cubic ZnO2, -3% biaxial strain in the (001) plane | HSE06+BSE | binding energy of the lowest direct exciton: 1.160 eV | energy of the lowest bright exciton: 3.378 eV | refractive index at 589 nm with excitons: 1.922
RuTi8La7Sb8O48 (P312, No. 149), (0001) face | DFT (r2SCAN) | surface energy: 1.19 J/m2
RhKAs2O7 (P-1, No. 2) | r²SCAN shifted to the HSE06 gap | refractive index at long wavelengths: 1.89 | electronic permittivity: 3.58 | refractive index at 589 nm: 1.94 | birefringence at long wavelengths: 0.058 | birefringence at 589 nm: 0.068 | Abbe number: 22
Al2SrBa2As4 (C2/m, No. 12) | r²SCAN + spin-orbit coupling (remark: The undoped crystal's own electrons and holes change the coefficient by 10 μV/K or more up to 10¹⁸ per cm³ at 600 K and up to 10¹⁹ at 900 K, and the second set's often at heavier doping and lower temperature too. Those values, of which some even have their sign reversed, hang on the gap, and on giving electrons and holes the same relaxation time. r2SCAN usually makes a gap too narrow. HSE06 gives these bands a gap of 0.76 eV) | undoped carriers of each sign (300 K): 6.4e+14 per cm³ | undoped carriers of each sign (600 K): 3.3e+17 per cm³ | undoped carriers of each sign (900 K): 3.6e+18 per cm³
Cr2TiO5 (C2/c) | DFT (r2SCAN) (remark: the crystal is unstable) | energy given off in reacting with ice: 0.57 eV per molecule
AlFe6Si5 (Immm, No. 71) | DFT (LDA) | density of states within about 0.4 eV of the Fermi level: 0.385 states/eV per atom
YCu4Ag (F-43m) | DFT (r2SCAN) | lowest optical phonon at the zone centre (negative if imaginary): 107.5 cm⁻¹ | electron-phonon coupling constant λ: 0.355 | electrons' mean free path at 300 K: 6.747 nm
SmBO3 (C2/c, No. 15) | hybrid DFT (HSE06) (remark: 4f moments left out) | magnetic moment: 0.00 μB/atom
TiB2 on Si(110) | r²SCAN with HSE06 band edges (remark: this method failed its lab check) | electron barrier: 0.48 eV | hole barrier: 0.64 eV
RbTcP2O8 (C2/m, No. 12) | hybrid DFT (HSE06) | calculated least direct gap: 0.36 eV
KPO3NH3 (P21/c, No. 14) | DFT (r2SCAN) | field gradient Vzz (K): -0.83 ×10²¹ V/m² | field gradient's asymmetry (K): 1 | quadrupole coupling size (K): 1.21 MHz | highest NQR line (K): 0.700 MHz | field gradient Vzz (P): 7.49 ×10²¹ V/m² | field gradient's asymmetry (P): 0.02
RhCsF5 (Imma, No. 74) | DFT (r2SCAN) | energy above hull: 32 meV/atom | cohesive energy: 3.69 eV/atom | density: 4.10 g/cm³